First-principles data

| Compound | Space group | Functional | Remark | Result |
|---|---|---|---|---|
| titanium platinum indium antimonide Ti2Pt2InSb | I-42d, No. 122 | r2SCAN with spin–orbit coupling | The undoped crystal's own electrons and holes change the coefficient by 10 μV/K or more up to 10¹⁸ per cm³ at 600 K and up to 10¹⁹ at 900 K, and the second set's often at heavier doping and lower temperature too. Those values hang on the gap, and on giving electrons and holes the same relaxation time | electrical conductivity per relaxation time σ/τ of the undoped material at 600 K 0.0034 ×10¹⁸ per Ω m s; electrical conductivity per relaxation time σ/τ of the undoped material at 900 K 0.088 ×10¹⁸ per Ω m s |
| BaGe | Cmcm | HSE06 with spin–orbit coupling | - | electrical conductivity per relaxation time σ/τ of the undoped material at 300 K 73 ×10¹⁸ per Ω m s; electrical conductivity per relaxation time σ/τ of the undoped material at 600 K 76 ×10¹⁸ per Ω m s; electrical conductivity per relaxation time σ/τ of the undoped material at 900 K 80 ×10¹⁸ per Ω m s |
| AsS3Sb | Pnma, No. 62 | HSE06 with spin–orbit coupling | - | undoped electrical conductivity over relaxation time along the a axis at 900 K 6e-05 ×10¹⁸ per Ω m s; intrinsic σ/τ along b at 900 K 0.00023 ×10¹⁸ per Ω m s; intrinsic σ/τ along c at 900 K 5.2e-05 ×10¹⁸ per Ω m s |
| Ag2CdS2Se2Si | C2, No. 5 | r2SCAN with spin–orbit coupling | The undoped crystal's own electrons and holes change the coefficient by 10 μV/K or more up to 10¹⁸ per cm³ at 900 K, and the second set's often at heavier doping and lower temperature too. Those values hang on the gap, and on giving electrons and holes the same relaxation time. r2SCAN usually makes a gap too narrow. HSE06 gives these bands a gap of 1.70 eV | intrinsic σ/τ along the most conductive axis at 600 K 0.00018 ×10¹⁸ per Ω m s; intrinsic σ/τ along the most conductive axis at 900 K 0.011 ×10¹⁸ per Ω m s; undoped electrical conductivity normalised by relaxation time τ (second principal axis, 600 K) 0.00017 ×10¹⁸ per Ω m s; undoped electrical conductivity normalised by relaxation time τ (second principal axis, 900 K) 0.011 ×10¹⁸ per Ω m s; relaxation-time-normalized conductivity at 600 K (undoped, third-highest principal value) 0.00012 ×10¹⁸ per Ω m s; relaxation-time-normalized conductivity at 900 K (undoped, third-highest principal value) 0.0079 ×10¹⁸ per Ω m s |